First-principles data

Na2MgSi5O12 clinopyroxene, Tb-on-Na substitution (Tb_Na), 2f site at (0.5, 0.46, 0.25) | DFT-HSE06 (remark: further charges may be stable; 4f levels left out) | (2+/0) defect level above the top of the valence band: 5.68 eV | (2+/0) defect level below the bottom of the conduction band: 1.32 eV
M-type HoTaO4, interstitial H atom (H_i) | DD-RSH-CAM (remark: 4f levels left out) | (1+/1−) defect level above the top of the valence band: 4.96 eV | (1+/1−) defect level below the bottom of the conduction band: 2.01 eV
α-Li5AlO4, Li vacancy (V_Li), Wyckoff position 8c at (0.14, 0.1, 0.39) | r²SCAN with HSE06 band edges (remark: further charges may be stable) | zero-phonon line (ZPL) for electron capture at q = 0: 4.67 eV | E_rel (e⁻ capture at q = 0): 1.21 eV | average phonon energy for electron capture in charge state 0: 79 meV | lower bound on the Huang–Rhys factor S for electron capture in charge state 0: 15.4 | classical barrier for nonradiative electron capture in the 0 charge state: 2.46 eV | emission peak energy for radiative electron capture in charge state 0: 3.45 eV
PKU-5 (Al4B6O15), electrons | r²SCAN + SOC | maximum power factor per unit relaxation time (PF/τ) at 300 K: 3.2 ×10¹⁰ W/(m K² s) | maximum power factor per unit relaxation time (PF/τ) at 600 K: 8.6 ×10¹⁰ W/(m K² s) | maximum power factor per unit relaxation time (PF/τ) at 900 K: 15 ×10¹⁰ W/(m K² s)
CuMgPtO4 (Imma) | r²SCAN+U | average spin moment per Cu atom including induced moments: 1 μ_B
TaNbCrFe (P4mm), (110)-oriented surface, 4.3 Å thin film | DFT-HSE06 | WF: 4.51 eV
Rb8O3Cl2 (C2/m) | r²SCAN+rVV10 | average Bader volume of Rb: 30.1 Å^3 | average Bader volume of O: 22.1 Å^3 | average Bader volume of Cl: 41.0 Å^3
BaSnO3/LaLuO3 heterostructure, strained to BaSnO3 (001) | a dielectric-dependent hybrid + SOC (remark: this method failed a lab check: barrier for electrons) | conduction-band offset (LaLuO3 minus BaSnO3): 4.456 eV
Ti6CuPd (Pm-3) | DFT-r2SCAN | heat of formation: -0.20 eV atom⁻¹
Mg2Mn2Ta2O9 (P-3c1), evaluated at temperature T = 300 K | r²SCAN+U | phonon thermal conductivity along the a axis: 5.4 W m⁻¹ K⁻¹ | κ_ph ∥ b: 5.4 W m⁻¹ K⁻¹ | lattice thermal conductivity along the c axis: 5.7 W m⁻¹ K⁻¹
UPt4Au (F-43m), (100)-oriented surface, terminated by a half-occupied layer of Au over 2 Pt | DFT-r2SCAN | WF: 5.05 eV
Mg2Rh4GaSn (P4/mmm) | DFT-r2SCAN | n(Sn 5s) per atom summed over filled states: 1.3 | DOS-weighted average of E − E_F over occupied Sn 5s states: -8.70 eV | n(Sn 5p) per atom summed over filled states: 2.8 | DOS-weighted average of E − E_F over occupied Sn 5p states: -4.25 eV
NdEr3S6 (P21/m), Tb-on-Nd substitution (Tb_Nd), at the defect's most favorable μ limit | r²SCAN with HSE06 band edges | formation energy ΔE_f with the Fermi level at the center of the bandgap: 0.05 eV
Sr2CaPd8Pt (R-3m) | DFT-r2SCAN | n(Pd 4d) per atom summed over filled states: 9.4 | DOS-weighted average of E − E_F over occupied Pd 4d states: -2.52 eV | n(Pt 5d) per atom summed over filled states: 9.2 | DOS-weighted average of E − E_F over occupied Pt 5d states: -2.87 eV
Ge5SiC4 (Imm2), pressure: 3 GPa | GFN1-xTB (tight binding) | D(E) averaged from about 0.2 eV below to about 0.2 eV above E_F: 0.197 states/eV per atom
ZrGeSi (Cmcm) | DFT-r2SCAN | calculated density: 6.07 g cm⁻³ | signed distance to the hull of all other phases (positive above): 8 meV/atom | cohesive energy E_c: 5.39 eV atom⁻¹ | density of states at the Fermi energy: 0.20 per eV per atom